Simulation summary

1. CrIr12Mn3 (P4/mmm, #123): DFT (r2SCAN) hull distance 16 meV/atom, cohesive energy 6.40 eV per atom, DOS at the Fermi level 0.82 per eV per atom, γ_band 30.9 mJ/(mol K²), calculated density 18.87 g/cm³, E_form (SOC) -0.243 eV per atom
2. ZrTiCuZn (Pma2): DFT (r2SCAN) hull distance 55 meV/atom, cohesive energy 4.11 eV per atom, DOS at the Fermi level 0.62 per eV per atom, γ_band 5.88 mJ/(mol K²), calculated density 6.81 g/cm³
3. Cd2Se3Zn (Cmc21, #36): a learned potential, harmonic, on a structure that the potential relaxed and DFT didn't first phononic band gap edge ratio from a machine-learned interatomic potential (upper/lower, 1 when there is no gap) 1.08, EZP (ML potential) 25.7 meV/atom, S_vib (298 K, MLIP) 239.4 J/(mol K)
4. Ba2PdCuZn6 (Fm-3m): DFT (r2SCAN) hull distance 102 meV/atom, cohesive energy 2.31 eV per atom, DOS at the Fermi level 0.56 per eV per atom, γ_band 13.1 mJ/(mol K²), calculated density 6.17 g/cm³